First-principles data

Q: What does r²SCAN give for ZrNb₂Mo (P4/mmm)?
A: The unscreened plasma energy of free electrons is 6.16 eV, the least unscreened plasma energy over polarisations is 5.53 eV, the lowest plasmon is 10.26 eV, the plasmonic quality −ε1/ε2 at 633 nm is 0.19, the sunlight absorbed by an opaque piece is 34 % and the daylight through a 10 nm film is 17 %.

Q: What does r2SCAN+rVV10 shifted to the HSE06 gap give for LiSrTeI (R-3m)?
A: The onset of direct absorption at 1 per μm is 4.20 eV, the theoretical onset above band gap is 0.64 eV, the onset of direct absorption at 10 per μm is 4.41 eV, the direct absorption at 589 nm is 0.00 per μm and the efficiency of an ideal solar cell 0.5 μm thick by direct absorption is 0.0 %.